First-principles data

compound	symmetry	method	E_f [eV/atom]
Tl2NCl	Pmn21, #31	DFT (LDA)	-0.06
Co4LaB4	P42/n, #86	DFT-r2SCAN	-0.36
Ba2BC2N2(CN)	Cm	DFT-r2SCAN	-0.54
Al3AsPSb	C2221, #20	PET-OMat-S (machine-learned potential)	-0.38
Ti3O4F4	P-4m2, #115	DFT-r2SCAN	-3.44
Au3Cs	I41/amd, #141	DFT-r2SCAN	-0.26
GaMgLi	P-62m, #189	DFT-r2SCAN	-0.23
SnCs2GeBr6	R3m, #160	r2SCAN+rVV10	-1.29